Calculated properties

When Ru2LiKO8 in C2/m is calculated with r²SCAN, the magnetisation is 0.12 T and the spin polarisation at Fermi level is 100 %. We ran r2SCAN+rVV10 on MoTeSe in R3m and found that its electron mass (in the ab plane) is 0.69 m_e and its electron mass (along c) is 0.61 m_e. We ran r2SCAN+U on Ni2V2O7 (nickel pyrovanadate) in C2/m and found that its elastic constant (C44) is 63.8 GPa, its elastic constant (C55) is 55.6 GPa, its elastic constant (C66) is 46.0 GPa, its elastic constant (C15) is 7.3 GPa, its elastic constant (C25) is 15.6 GPa and its elastic constant (C35) is -0.4 GPa. When MgHgTe2 in I-42d (carriers: holes) is calculated with PBEsol, with HSE06's band energies, the acoustic phonons' share of the holes' resistance, to the nearest 5% is 10 % and the holes' density-of-states mass on HSE06's bands is 0.88 mₑ. When Zr4Zn2In5 in P2/m is calculated with r²SCAN, the volume is 20.9 Å³/atom. We ran rev-vdW-DF2 on Ti5Hg3Br10 in P3m1 and found that its net magnetic moment is 0.00 μB/atom. We ran r²SCAN on Co2Y3B2N3 in I4/mmm and found that its electrons per atom (filled shells, N 2p) is 4.1 and its band centre from the Fermi level (filled shells, N 2p) is -3.76 eV. We ran r²SCAN on IrRb2F6 in P-3m1 and found that its mean phonon frequency (Rb) is 80 cm-1, its mean phonon frequency (Ir) is 183 cm-1 and its mean phonon frequency (F) is 279 cm-1. We ran r2SCAN+U on Ta2TiMg2O8 in C2/c and found that its calculated least direct gap is 0.98 eV and its calculated band gap with spin-orbit coupling is 0.92 eV. When Sr vacancy in SrAg2SiS4 in I222 (in the growth that favours it most) is calculated with r2SCAN with HSE06 band edges, the formation energy with Fermi level in mid gap is -1.54 eV. When VScCl6 in P-31c is calculated with r²SCAN (remark: the magnetic order is undecided), the largest atomic moment is 1.73 μB, the magnetisation is 0.00 T and the lead of parallel spins over the best other order is 0.0 meV per magnetic atom. We ran GGA-PBEsol on a sulfur-on-nitrogen substitution (SN) in SnZnHf4N2 in P-6m2 (1-in-8 replacement) and found that its density of states within about 0.4 eV of the Fermi level is 0.375 states/eV per atom.